At the derived from diffusion Monte Carlo on cohesion (with LDA's fixed nodes) and from the RPA on formation and cohesion (on r²SCAN's orbitals) level, monoclinic As2Se3 in P2_1/c, monoclinic shows a shortfall of the RPA's cohesive energy of 0.11 eV per atom. At the derived from diffusion Monte Carlo on cohesion (with LDA's fixed nodes) and from the RPA on formation and cohesion (on r²SCAN's orbitals) level, As2S5 in P-1 shows a shortfall of the RPA's cohesive energy of 0.11 eV per atom. According to derived from diffusion Monte Carlo on cohesion (with LDA's fixed nodes) and from the RPA on formation and cohesion (on r²SCAN's orbitals), B2O3-I has a shortfall of the RPA's cohesive energy of 0.41 eV per atom.